Computed values

With r2SCAN + SOC, we obtain for p-type conduction in Sr6Y2Ga4O15 (space group #5) (remark: The holes are so heavy that they may hop rather than move in bands, which the calculation assumes) a highest power factor over relaxation time (300 K) of 4.6 ×10¹⁰ W/(m K² s).

With HSE06 + SOC, we obtain for holes in Bi6WO12 (space group R-3) a highest power factor over relaxation time (300 K) of 9.0 ×10¹⁰ W/(m K² s), a highest power factor over relaxation time (600 K) of 22 ×10¹⁰ W/(m K² s) and a highest power factor over relaxation time (900 K) of 29 ×10¹⁰ W/(m K² s).

Calculations on p-type conduction in NaAu(IO3)4 (space group #1) with r2SCAN + SOC (remark: The holes are so heavy that they may hop rather than move in bands, which the calculation assumes) yield a highest power factor over relaxation time (300 K) of 6.3 ×10¹⁰ W/(m K² s), a highest power factor over relaxation time (600 K) of 6.2 ×10¹⁰ W/(m K² s) and a highest power factor over relaxation time (900 K) of 6.5 ×10¹⁰ W/(m K² s).

Calculations on conduction-band electrons in La2Mo2O9 (space group #1) with HSE06 + SOC (remark: The electrons are so heavy that they may hop rather than move in bands, which the calculation assumes) yield a highest power factor over relaxation time (300 K) of 2.1 ×10¹⁰ W/(m K² s), a highest power factor over relaxation time (600 K) of 1.7 ×10¹⁰ W/(m K² s) and a highest power factor over relaxation time (900 K) of 1.9 ×10¹⁰ W/(m K² s).

Calculations on p-type conduction in AlPSe2S2 (space group #16) with r2SCAN + SOC yield a highest power factor over relaxation time (300 K) of 5.2 ×10¹⁰ W/(m K² s), a highest power factor over relaxation time (600 K) of 11 ×10¹⁰ W/(m K² s) and a highest power factor over relaxation time (900 K) of 14 ×10¹⁰ W/(m K² s).

Calculations on p-type conduction in Y2SiO4(CO3) (space group #2) with HSE06 + SOC (remark: The holes are so heavy that they may hop rather than move in bands, which the calculation assumes) yield a highest power factor over relaxation time (300 K) of 10 ×10¹⁰ W/(m K² s), a highest power factor over relaxation time (600 K) of 9.8 ×10¹⁰ W/(m K² s) and a highest power factor over relaxation time (900 K) of 9.0 ×10¹⁰ W/(m K² s).

With HSE06, we obtain for conduction-band electrons in tetragonal TbPO4 a highest power factor over relaxation time (300 K) of 21 ×10¹⁰ W/(m K² s), a highest power factor over relaxation time (600 K) of 47 ×10¹⁰ W/(m K² s) and a highest power factor over relaxation time (900 K) of 66 ×10¹⁰ W/(m K² s).

With HSE06 + SOC, we obtain for conduction-band electrons in Lu2O2S (space group #164) a highest power factor over relaxation time (with a coefficient of at least 100 microvolt per K, 300 K) of 7.7 ×10¹⁰ W/(m K² s).

With HSE06 + SOC, we obtain for p-type conduction in α-CdP2 a highest power factor over relaxation time (300 K) of 18 ×10¹⁰ W/(m K² s), a highest power factor over relaxation time (600 K) of 49 ×10¹⁰ W/(m K² s) and a highest power factor over relaxation time (900 K) of 68 ×10¹⁰ W/(m K² s).

With HSE06 + SOC, we obtain for electrons in Ba2Ca2BiAsO (space group I4mm) a highest power factor over relaxation time (300 K) of 2.6 ×10¹⁰ W/(m K² s), a highest power factor over relaxation time (600 K) of 7.0 ×10¹⁰ W/(m K² s) and a highest power factor over relaxation time (900 K) of 12 ×10¹⁰ W/(m K² s).

Calculations on p-type conduction in BaAl2Se4 (space group #66) with r2SCAN + SOC yield a highest power factor over relaxation time (300 K) of 8.8 ×10¹⁰ W/(m K² s), a highest power factor over relaxation time (600 K) of 20 ×10¹⁰ W/(m K² s) and a highest power factor over relaxation time (900 K) of 26 ×10¹⁰ W/(m K² s).

Calculations on conduction-band electrons in beta-ZnMoO4 with r2SCAN + SOC yield a highest power factor over relaxation time (300 K) of 4.8 ×10¹⁰ W/(m K² s), a highest power factor over relaxation time (600 K) of 14 ×10¹⁰ W/(m K² s) and a highest power factor over relaxation time (900 K) of 22 ×10¹⁰ W/(m K² s).